Simulation summary

CdSiP2 in I-42d by TPSS -> cell volume 344.5 Å³, number of atoms in the cell 16, volume per atom 21.53 Å³
ordered Mg0.5Cd0.5Po in R3m by r2SCAN+rVV10 -> unit cell volume (hexagonal axes) 444.4 Å³, number of atoms in the cell 12
La2BaSe4 in I-42d by r2SCAN+rVV10 -> cell volume V (28 atoms) 792.7 Å³
Al2Ga3P5 in R3m by PET-MAD-S 1.6 (machine-learned potential) -> cell volume (hexagonal axes) 610.4 Å³, number of formula units Z 3, volume per atom 20.35 Å³